First-principles data

* Fe5GeTe2 (Cm): r2SCAN+rVV10 total spin moment per formula unit 0.00 μB
* Ni3Ag2PtCu9 (Cm): HSE (remark: another spin order may be lower) total spin moment per formula unit 2.72 μB
* AlGeH3CO3 (R-3): r2SCAN+D4 total spin moment per formula unit 0.00 μB
* CrPt5 (P4/mmm): WC (remark: another spin order may be lower) total spin moment per formula unit 0.87 μB
* Tl3SbS4 (P-1): r2SCAN+rVV10 total spin moment per formula unit 0.00 μB
* MnFe4 (R-3m): HSE total spin moment per formula unit 14.36 μB
* La3GdO4Cl4 (Pmm2): PBE+U (remark: other calculations of this phase find no net moment) total spin moment per formula unit 7.00 μB
* Th2Zn17-type Th2Co17: DFT-LDA total spin moment per formula unit 21.97 μB
* PdFeOTe (P4/nmm): optB88-vdW+U (remark: other calculations of this phase find no net moment) total spin moment per formula unit 4.12 μB
* TiW3Ni2B4 (Pmm2): r²SCAN total spin moment per formula unit 0.00 μB
* USiS (P4/nmm): DFT-LDA (remark: other calculations of this phase find no net moment) total spin moment per formula unit 1.45 μB
* NaInTe2 (I4/mcm): r2SCANh total spin moment per formula unit 0.00 μB
* CeScCdH7 (C2/m): r²SCAN (remark: the magnetic order is undecided) total spin moment per formula unit 0.82 μB
* CuHg2InSe4 (I-42m): HSE total spin moment per formula unit 0.00 μB
* Ba3N2O2(OH)4 (P-1): HSE06+D3 total spin moment per formula unit 0.00 μB
* TiMnSe4 (C2/m): PBEsol+SOC total spin moment per formula unit 2.93 μB
* Ba4P2O (I4/mmm): r2SCAN+rVV10 total spin moment per formula unit 0.00 μB
* V2O5 (Fdd2): GGA-PBEsol total spin moment per formula unit 0.00 μB
* Sn2FeNbO6 (Pmm2): WC (remark: another spin order may be lower) total spin moment per formula unit 4.99 μB
* LiCuF4 (Cmc21): r²SCAN total spin moment per formula unit 0.00 μB
* cubic potassium hexachlororhenate(IV): HSE12 (remark: not the ground state) total spin moment per formula unit 3.00 μB
* CuSbTe (Pbcn): r²SCAN total spin moment per formula unit 0.00 μB
* AcSnSe3 (P21/c): r2SCAN+rVV10 total spin moment per formula unit 0.00 μB
* AgMnF3 (I4/mcm): r2SCAN+U total spin moment per formula unit 0.00 μB